Simulation summary

niobium dioxide fluoride (NbO₂F) (Imma) by DFT (r2SCAN) -> unit cell volume 243.2 Å³, number of formula units Z 4
PdDy₂Ge (P2₁/m) by DFT (r2SCAN) -> volume of the conventional unit cell 181.8 Å³, number of formula units Z 2
Ni₆Ge₂Si (P6̄2m) by PET-OMat-S (machine-learned potential) -> cell volume (9 atoms) 105.6 Å³
Ni₂RuSi₆ (P3̄m1) by DFT (r2SCAN) -> cell volume 122.4 Å³, number of formula units Z 1
1T-TiSe2 (P-3m1) by rVV10 -> volume of the conventional unit cell (3 atoms) 67.30 Å³
NaScCdF6 (P3) by SevenNet-l3i5 (machine-learned potential) -> unit cell volume (Z = 1) 104.0 Å³
PtFe (Pm-3m) by DFT-PBE (remark: not the ground state) -> cell volume V (2 atoms) 28.72 Å³, volume per atom 14.36 Å³
MgPH2Cl (Pmm2) by DFT (r2SCAN) -> unit-cell volume (Z = 1) 99.65 Å³
Cu₈Y (R3̄m) by DFT (r2SCAN) -> cell volume V (hexagonal axes, 81 atoms) 1088 Å³
Ac2MnTcO6 (Fm-3m) by r2SCAN+U -> cell volume 534.8 Å³, number of formula units Z 4
calcite-type zinc(II) carbonate by SevenNet-0 (machine-learned potential) -> unit cell volume (hexagonal axes) 294.1 Å³, number of atoms in the cell 30, volume per atom 9.803 Å³
WTiO₅ (Cm) by PET-OMat-S (machine-learned potential) -> volume of the conventional unit cell (14 atoms) 190.1 Å³
Cu₂Sc (I4/mmm) by HSEsol -> cell volume (6 atoms) 88.14 Å³
Al₂Ga₃P₃Sb₂ (Imm2) by DFT-PBEsol -> volume of the conventional unit cell (20 atoms) 465.7 Å³
ordered BeTe₀.₅Se₀.₅ (Cmmm) by PET-MAD-S 1.6 (machine-learned potential) -> volume of the unit cell (16 atoms) 332.3 Å³
Pd₂Ba₆S (P2₁/c) by DFT (r2SCAN) -> unit cell volume (18 atoms) 784.8 Å³, volume per atom 43.60 Å³
BaTm2CuO5 (Pnma) by DFT-PBE -> volume of the unit cell (36 atoms) 487.1 Å³, volume per atom 13.53 Å³
SnYbF₆ (R3̄) by DFT (r2SCAN) -> volume of the conventional unit cell (hexagonal axes) 438.2 Å³, number of formula units Z 3, volume per atom 18.26 Å³
PdCo₂Fe₉ (P4/mmm) by DFT-PBEsol -> cell volume 137.6 Å³, number of formula units Z 1
MoNb (Cmm2) by DFT (r2SCAN) -> unit-cell volume (Z = 6) 200.4 Å³
SiAsTe (Pnna) by HSE06+D3 -> cell volume (Z = 8) 621.4 Å³, volume per atom 25.89 Å³
Zr6Pd7Al16 (Fm-3m) by DFT (r2SCAN) -> conventional cell volume 1942 Å³, number of formula units Z 4
HgBeGe₂As₄ (Ama2) by DFT-PBEsol -> cell volume (32 atoms) 714.0 Å³, volume per atom 22.31 Å³
Li2Si7O15 (Aem2) by r2SCAN+rVV10 -> cell volume (96 atoms) 1273 Å³, volume per atom 13.26 Å³
Ca₄PoTe₃ (Pm3̄m) by hybrid DFT (HSE06) -> conventional cell volume 264.8 Å³, number of formula units Z 1, volume per atom 33.10 Å³
AgAu3In (P-1) by DFT-PBEsol -> volume of the conventional unit cell (10 atoms) 187.6 Å³, volume per atom 18.76 Å³
Al₃CuAg (P3m1) by DFT (r2SCAN) -> cell volume (Z = 1) 80.37 Å³
Au₄Tl₄Se₂TeS (Imm2) by vdW-DF3-opt1 -> conventional cell volume 672.9 Å³, number of formula units Z 2
SbBP₂ (P3m1) by DFT (LDA) -> cell volume (4 atoms) 68.51 Å³
Nb (Fd-3m) by DFT (r2SCAN) -> conventional cell volume (24 atoms) 449.7 Å³
Cr₂CsF₆ (C2) by PBE+U -> cell volume (36 atoms) 704.2 Å³
PSO (I4/mmm) by SevenNet-0 (machine-learned potential) -> cell volume V (Z = 4) 136.1 Å³, volume per atom 11.34 Å³